r2SCAN+rVV10 predicts that ordered Ta₀.₅Nb₀.₅Te₂ (P-6m2) has an absolute value of eQV_zz/h at the niobium nucleus of 62.8 MHz and a highest nuclear quadrupole resonance frequency of niobium of 10.5 MHz.
DFT-r2SCAN predicts that Sc₂MgGeC (P4/mmm) has an absolute value of eQV_zz/h at the magnesium nucleus of 24.4 MHz, a highest nuclear quadrupole resonance frequency of magnesium of 7.33 MHz, a Ge-site Vzz of -0.91 ×10²¹ V/m², a (Vxx − Vyy)/Vzz at the Ge site of 0.00, an absolute value of eQV_zz/h at the germanium nucleus of 4.32 MHz and a highest nuclear quadrupole resonance frequency of germanium of 0.720 MHz.
DFT-r2SCAN gives ZrTiNi (Pnma) an absolute value of eQV_zz/h at the titanium nucleus of 6.40 MHz, a highest nuclear quadrupole resonance frequency of titanium of 1.26 MHz, a Ni-site Vzz of 1.62 ×10²¹ V/m², a (Vxx − Vyy)/Vzz at the Ni site of 0.96, an absolute value of eQV_zz/h at the nickel nucleus of 6.35 MHz and a highest nuclear quadrupole resonance frequency of nickel of 3.63 MHz.